| formula | symmetry | system | functional | remark | result | experiment |
|---|---|---|---|---|---|---|
| monoclinic InZn4Al2 | C2/m, monoclinic | - | DFT (PBEsol) | - | density 6.126 g/cm³; mean distance to the nearest neighbour 2.645 Å; lattice constant a 8.366 Å; lattice constant b 6.579 Å; lattice constant c 5.397 Å; β of the conventional cell 128.3 ° | - |
| tetragonal CaAl4 | I4/mmm, tetragonal | - | DFT (r2SCAN) | - | density 2.35 g/cm³; energy above competing phases 1 meV/atom; cohesive energy 3.52 eV/atom; states at Fermi level 0.28 per eV per atom | CaAl4 (phase not stated): density 2.33 g/cm³ (X-ray density) |
| glassy Ta21W79 | - | - | DFT (r2SCAN) | a learned potential made the glass; some cells are partly ordered | density 18.0 g/cm³ | - |
| trigonal BiAlTeO6 | P312, trigonal | - | DFT (PBEsol) | - | density 6.80 g/cm³; energy above competing phases -19 meV/atom | - |
| monoclinic BiSbTe3 | P2/m, monoclinic | - | r²SCAN+rVV10 | - | density 6.94 g/cm³; energy above competing phases 0 meV/atom; cohesive energy 2.75 eV/atom | - |
| amorphous Ta58Ge31Al11 oxide | - | - | r²SCAN+rVV10 | a learned potential made the glass | density 6.21 g/cm³ | - |
| orthorhombic Ni2MnS3 | Imm2, orthorhombic | - | DFT (r2SCAN) | - | density 4.17 g/cm³; energy above competing phases 80 meV/atom; cohesive energy 4.18 eV/atom; states at Fermi level 0.56 per eV per atom | - |
| monoclinic PaO(CO3)(OH) | P21, monoclinic | - | r²SCAN+rVV10 | - | density 6.58 g/cm³; energy above competing phases 87 meV/atom; cohesive energy 6.23 eV/atom | - |
| monoclinic VCrAl4 | C2, monoclinic | - | DFT (r2SCAN) | - | density 3.90 g/cm³; energy above competing phases 154 meV/atom; cohesive energy 3.90 eV/atom; states at Fermi level 0.36 per eV per atom | - |
| brannerite-type zinc metavanadate | - | - | r²SCAN+U | - | density 4.37 g/cm³; energy above competing phases 5 meV/atom | ZnV2O6 (C2): density 4.38 g/cm³ (single crystal, X-ray density) |
| triclinic C14H8CuP6O2 | P-1, triclinic | at p = 3 GPa | r²SCAN+D3(BJ) | - | density 2.216 g/cm³; mean distance to the nearest neighbour 1.300 Å; mean distance from the P site to its first shell of neighbours 1.683 Å | - |
| tetragonal GaIn2AlN4 | P4/mmm, tetragonal | - | DFT (r2SCAN) | - | density 7.223 g/cm³; mean distance to the nearest neighbour 2.220 Å; lattice constant a 4.450 Å; lattice constant c 4.440 Å; mean distance from the Ga site to its 6 nearest neighbours 2.223 Å | - |
| orthorhombic Bi2GeO5 | Cmc21, orthorhombic | - | r²SCAN+rVV10 | - | density 8.26 g/cm³; energy above competing phases -1 meV/atom; cohesive energy 4.52 eV/atom | - |
| tetragonal Sr2Au3In4Sn | P-4m2, tetragonal | - | DFT (r2SCAN) | - | density 8.68 g/cm³ | - |
| rhombohedral ScTiCN | R3m, rhombohedral | - | DFT (r2SCAN) | - | density 4.57 g/cm³; energy above competing phases 140 meV/atom; cohesive energy 6.72 eV/atom; states at Fermi level 0.09 per eV per atom | - |
| Pb2ZrTiO6 | Pm | - | DFT (r2SCAN) | - | density 7.85 g/cm³ | - |
| Sr2MgCuZn2 | Ibam | - | DFT (r2SCAN) | - | density 4.16 g/cm³ | - |
| monoclinic Sn2Cd2SeTe3 | C2/m, monoclinic | - | DFT (PBEsol) | - | density 6.911 g/cm³; mean distance to the nearest neighbour 2.963 Å; lattice constant a 14.11 Å; lattice constant b 4.297 Å; lattice constant c 7.411 Å; β of the conventional cell 98.87 ° | - |
| Hf3Ti2Si3B | P63/mcm | - | DFT (r2SCAN) | - | density 8.61 g/cm³; energy above competing phases 46 meV/atom; cohesive energy 6.27 eV/atom; states at Fermi level 0.60 per eV per atom | - |
| tetragonal LaPdZnGa2 | I-4m2, tetragonal | - | DFT (r2SCAN) | - | density 7.62 g/cm³ | - |
| rhombohedral perovskite lanthanum chromite | - | - | DFT (r2SCAN) | - | density 6.78 g/cm³; energy above competing phases -126 meV/atom; cohesive energy 6.37 eV/atom | LaCrO3 (perovskite, Pnma): density 6.773 g/cm³ (from unit-cell volume) |
| orthorhombic AgGaSeS | Pmm2, orthorhombic | 1/1 superlattice | hybrid DFT (HSE06) | - | density 5.135 g/cm³; mean distance to the nearest neighbour 2.404 Å; lattice constant a 3.803 Å; lattice constant b 3.927 Å; lattice constant c 6.250 Å; mean distance from Se to its 4 nearest neighbours 2.546 Å | - |
| amorphous Ge34Sb31Te35 | - | - | r²SCAN+rVV10 | a learned potential made the glass | density 5.68 g/cm³ | - |
| hexagonal La2Th3BSb3 | P63/mcm, hexagonal | - | DFT (r2SCAN) | - | density 8.77 g/cm³; cohesive energy 5.36 eV/atom; states at Fermi level 0.79 per eV per atom | - |